{"formula": "C3H10I3NO3Pb", "sg": "No. 5", "xc": "r2SCAN+rVV10", "K/G": 3.12, "speed of longitudinal sound waves [km/s]": 2.44, "shear-wave speed cs [km/s]": 1.16, "average sound velocity [km/s]": 1.30, "TD [K]": 156, "minimum lattice thermal conductivity [W m⁻¹ K⁻¹]": 0.43}
{"formula": "CuAuF5", "sg": "No. 15", "xc": "r2SCAN+rVV10", "me* [mₑ]": 11.00}
{"formula": "Ba2Ca2BiPO", "sg": "No. 107", "xc": "r2SCAN+SOC", "remark": "The undoped crystal's own electrons and holes change the coefficient by 10 μV/K or more up to 10¹⁸ per cm³ at 300 K, up to 10¹⁹ at 600 K and up to 10¹⁹ at 900 K, and the second set's often at heavier doping and lower temperature too. Those values hang on the gap, and on giving electrons and holes the same relaxation time. r2SCAN usually makes a gap too narrow. HSE06 gives these bands a gap of 0.37 eV", "Seebeck coefficient Sa of the undoped material at 600 K [uV/K]": -2, "Seebeck coefficient Sa of the undoped material at 900 K [uV/K]": -2, "intrinsic Seebeck coefficient along the c axis at 300 K [uV/K]": -283, "intrinsic Seebeck coefficient along the c axis at 600 K [uV/K]": -243, "intrinsic Seebeck coefficient along the c axis at 900 K [uV/K]": -197}
{"formula": "BaSr2GaO4F", "sg": "No. 140", "case": "neutral vacancy on the strontium sublattice (VSr), Sr-rich", "xc": "r²SCAN", "formation enthalpy [eV]": 8.62}